Nb3Au2, (110) film, thickness of about 10 Å, with substitution of the outermost Nb by Ti by DFT (PBEsol) → avg. NN distance rNN 2.695 Å, distance between the outermost atomic planes 7.146 Å, distance from a substituted site to the nearest host atom in the film 2.673 Å
BaBi2Al2O7 (R32), -3% uniaxial strain along [0001], other dimensions held by hybrid DFT (HSE06) → avg. NN distance rNN 1.881 Å, shortest center-to-vertex distance in the Al coordination polyhedron 1.726 Å, d_max from Al to its first coordination shell 1.760 Å
half-Heusler ZrCoBi, uniaxial [110] strain of +2%, laterally clamped by DFT (r2SCAN) → avg. NN distance rNN 2.677 Å, shortest center-to-vertex distance in the Zr coordination polyhedron 2.673 Å, d_max from Zr to its first coordination shell 2.718 Å
CdHg4ZnS6 (0 1 0) surface (#8), t_film = 6.1 Å by hybrid DFT (HSE06) → avg. NN distance rNN 2.431 Å, distance between the top and bottom atomic planes of the slab 4.452 Å, separation of the closest pair of atoms 2.370 Å
IrBiTe (P213), (001) surface, 13.0 Å film by DFT (r2SCAN) → avg. NN distance rNN 2.644 Å, distance between the top and bottom atomic planes of the slab 11.57 Å, separation of the closest pair of atoms 2.521 Å
ordered Ta0.2Nb0.8 (0 0 1) surface (#87), t_film = 6.5 Å by DFT (r2SCAN) → avg. NN distance rNN 2.651 Å, distance between the top and bottom atomic planes of the slab 4.808 Å, separation of the closest pair of atoms 2.623 Å
Ag2CoNiAl4 (#99), using the Ru2CoNiAl4 cell parameters by DFT (r2SCAN) → avg. NN distance rNN 2.496 Å, average distance from the Ag site to its 14 nearest neighbors 2.772 Å
LuHfN2 (R-3m), on the lattice of YHfN2 by DFT (PBEsol) → avg. NN distance rNN 2.300 Å, average distance from the Lu site to its 6 nearest neighbors 2.379 Å
BaCdO2 (#129), using the BaZnO2 cell parameters by DFT (r2SCAN) → avg. NN distance rNN 2.171 Å, average distance from the Cd site to its 5 nearest neighbors 2.138 Å
VRhCoNi (#47), using the VRhCoPt cell parameters by DFT (PBEsol) (remark: doubtful) → avg. NN distance rNN 2.601 Å, average distance from the Ni site to its 12 nearest neighbors 2.625 Å
Ca6Al2C (C2/m), on the lattice of Ca6Al2O by DFT (PBEsol) → avg. NN distance rNN 2.561 Å, average distance from the C site to its 6 nearest neighbors 2.366 Å
ecandrewsite (ZnTiO3), (0001) biaxial strain, ε∥ = +2.4%, ε⊥ = 0 by DFT (r2SCAN) → avg. NN distance rNN 1.924 Å, shortest center-to-vertex distance in the Zn coordination polyhedron 2.055 Å, d_max from Zn to its first coordination shell 2.287 Å
Cd3SnO (#221) by DFT (PBEsol) (remark: doubtful) → avg. NN distance rNN 2.509 Å
Y2CuAgSe4 (#6), (001) biaxial strain, ε∥ = +2.4%, ε⊥ = 0 by DFT (r2SCAN) → avg. NN distance rNN 2.619 Å, shortest center-to-vertex distance in the Ag coordination polyhedron 2.617 Å, d_max from Ag to its first coordination shell 2.724 Å
double perovskite Ca2NiWO6 (0 1 0) surface, t_film = 8.3 Å by hybrid DFT (HSE06) → avg. NN distance rNN 1.943 Å, distance between the top and bottom atomic planes of the slab 7.600 Å, separation of the closest pair of atoms 1.791 Å
Zr2AlO (#194), using the Ti2AlO cell parameters by DFT (r2SCAN) → avg. NN distance rNN 2.317 Å, average distance from the Zr site to its 3 nearest neighbors 2.192 Å
Cr5Co (#65), using the V5Co cell parameters by DFT (PBEsol) → avg. NN distance rNN 2.481 Å, average first-shell bond length around the Cr site 2.609 Å
Ni2Ga2Al (P-3m1), (11-20) surface, 6.0 Å film by DFT (r2SCAN) → avg. NN distance rNN 2.390 Å, distance between the top and bottom atomic planes of the slab 4.111 Å, separation of the closest pair of atoms 2.352 Å
SrAu2Al2 (1 0 0) surface (#139), t_film = 4.3 Å by DFT (r2SCAN) → avg. NN distance rNN 2.666 Å, distance between the top and bottom atomic planes of the slab 2.311 Å, separation of the closest pair of atoms 2.511 Å
AlTeSe (#1), using the ScTeSe cell parameters by DFT (PBEsol) → avg. NN distance rNN 2.509 Å, average distance from the Al site to its 8 nearest neighbors 2.866 Å
rhombohedral Al4C3 (R-3m), -4.5% uniaxial strain along [1-100], other dimensions held by DFT (r2SCAN) → avg. NN distance rNN 1.931 Å, shortest center-to-vertex distance in the C coordination polyhedron 1.905 Å, d_max from C to its first coordination shell 2.166 Å
InPS (#11), using the InAsS cell parameters by DFT (PBEsol) → avg. NN distance rNN 2.524 Å, average distance from the P site to its 3 nearest neighbors 2.452 Å
InSbS3 (#36), using the InAsS3 cell parameters by r2SCAN+D3(BJ) → avg. NN distance rNN 2.544 Å, average distance from the Sb site to its 3 nearest neighbors 2.522 Å
Mg2GeO4 (#12), using the Mg2SnO4 cell parameters by DFT (r2SCAN) (remark: doubtful: a control may not isolate what it is meant to, or may not be quite as described) → avg. NN distance rNN 1.909 Å, average distance from the Ge site to its 6 nearest neighbors 1.968 Å